crystal, symmetry, theory, magnetocrystalline anisotropy field from self-consistent r2SCAN calculations [T], hardness parameter κ from self-consistent r2SCAN calculations, upper bound on (BH)_max from self-consistent r2SCAN [kJ/m³], μ_0M (r2SCAN) [T]
ZrFe₄P₂, #136, r²SCAN, 2.3, 0.97, 297, 1.22